When scheelite-type LaAsO4(001) surface is calculated with band alignment (HSE06, as a correction to r2SCAN+rVV10), the lower of the electron and hole barriers from rutile TiO2 at the HSE06 level is -0.07 eV, the HSE06 hole injection barrier from rutile TiO2 is -0.07 eV and the HSE06 electron injection barrier from rutile TiO2 at the most stable facet is 3.01 eV.